DFT results

## cuprostibite (dicopper antimonide)
DFT-r2SCAN results
volume of the unit cell (Z = 2): 96.84 Å³

## AlCrSe3 in Pnma
DFT-PBE results
volume of the unit cell: 486.6 Å³
number of formula units Z: 4

## TaNbVC2 in R3m, no. 160
DFT-r2SCAN results
volume of the unit cell (hexagonal axes): 179.5 Å³
number of atoms in the cell: 15

## copper(I) bromide (CuBr) in P6_3/mmc, no. 194
MS2 results
volume of the unit cell (4 atoms): 86.30 Å³